DFT results

orthorhombic Ni2Ir [Cmcm] | r2SCAN+rVV10 | interfacial adhesion work with MgO(001) computed using r2SCAN+rVV10 1.73 J/m² | excess energy per unit area of the interface with MgO(001) (r²SCAN with rVV10 nonlocal correlation) 2.53 J/m² | wetting ratio Wad/2γ with MgO(001) (r²SCAN+rVV10) 0.29